Simulation summary

Y$_{3}$InO (space group Pm$\bar{3}$m)
functional: GGA-PBEsol
volume of the unit cell: 105.1 Å³
number of atoms in the cell: 5
volume per atom: 21.03 Å³

cubic strontium stannate (space group Pm$\bar{3}$m)
functional: rigid-ion Morse (force field)
volume of the unit cell (Z = 1): 67.32 Å³

ordered CoPdGe$_{0.5}$Si$_{1.5}$ (space group Pm)
functional: PET-OMat-S (machine-learned potential)
volume of the unit cell (8 atoms): 109.4 Å³

Al4C2Si (space group R3m)
functional: GGA-PBE
volume of the unit cell (hexagonal axes, 21 atoms): 299.4 Å³
volume per atom: 14.26 Å³

MoSSe (space group P3m1)
functional: rev-vdW-DF2
volume of the unit cell (Z = 1): 56.76 Å³

CoNiCu (space group P3m1)
functional: r²SCAN
volume of the unit cell (Z = 1): 32.88 Å³
volume per atom: 10.96 Å³

PbSc$_{2}$Te$_{4}$ (space group C2/m)
functional: r²SCAN
volume of the unit cell (14 atoms): 462.3 Å³

KAuSe (space group Cmcm)
functional: r²SCAN
volume of the unit cell: 360.2 Å³
number of formula units Z: 4

AgGaTe2 (space group I-42d)
functional: r²SCAN+rVV10
volume of the unit cell: 482.2 Å³
number of formula units Z: 4

Ti$_{2}$NbNi$_{3}$Cu$_{3}$Al$_{3}$ (space group Imm2)
functional: r²SCAN
volume of the unit cell: 314.3 Å³
number of atoms in the cell: 24
volume per atom: 13.10 Å³

Hf$_{2}$CuSi$_{2}$PSe (space group P4/nmm)
functional: r²SCAN+rVV10
volume of the unit cell (14 atoms): 226.8 Å³

NaCuZrO3 (space group Cmcm)
functional: GGA-PBEsol
volume of the unit cell (Z = 4): 331.8 Å³